Calculated properties

| Compound | Space group | Functional | Result |
|---|---|---|---|
| Li2GaBS4 | Pc | HSE06 | volume of the conventional unit cell (32 atoms) 556.2 Å³ |
| ordered MoTe0.5Se1.5 | Pbcm | r2SCAN+rVV10 | cell volume V 528.0 Å³; number of atoms in the cell 24 |